Compound, Symmetry, Case, Theory, Remark, Result
CaYAuTe3, P21/m, -, r2SCAN+rVV10, -, number of electrons in occupied 4d states per Y atom 1.9; number of electrons in occupied 5d states per Au atom 9.8; centroid of the occupied Au 5d PDOS (E_VBM = 0) -4.38 eV; number of electrons in occupied 5s states per Te atom 1.8; centroid of the occupied Te 5s PDOS (E_VBM = 0) -11.27 eV; number of electrons in occupied 5p states per Te atom 4.8
FePd3Pt12, P4/mmm, -, DFT-r2SCAN, -, net magnetization 0.46 μB per atom
Se2Te, R-3m, +1.5% uniaxial strain parallel to [1-100], DFT (LDA), -, volume per atom 26.1 A^3/atom
C3Mg2, C2/m, "Mg-site W, 1 out of 16", DFT (LDA), "doubtful: the moment doesn't fit the electron count, so bands are partly filled on this k-mesh", total magnetic moment per cell 0.891 Bohr magnetons; largest single-site spin moment (m_max) 0.598 Bohr magnetons
"amorphous germanium-arsenic-tellurium (33 at.% Ge, 25 at.% As and 42 at.% Te)", -, -, r2SCAN with HSE06's shift, "a learned potential made the glass; this method failed a lab check: Tauc gap, between like materials", calculated optical gap E_opt from Tauc extrapolation 0.466 eV
Sn2Ge4SiC, Fmm2, +2.4% uniaxial strain along [001], DFT-r2SCAN, without LO-TO splitting, ω_max(Γ) 543 1/cm
CuPd3Si4Y2, P-4m2, -, DFT-r2SCAN, "metallic, and in good metals electrons carry most of the heat", K/G 2.75; longitudinal sound velocity vL 5.55 km s⁻¹; transverse elastic wave velocity vt 2.75 km s⁻¹; mean acoustic wave velocity 3.08 km s⁻¹; characteristic Debye temperature Θ 358 K; theoretical minimum κL 0.94 W/m-K
C6H5O4N3, P-1, -, DD-RSH-CAM, -, calculated bandgap 4.75 eV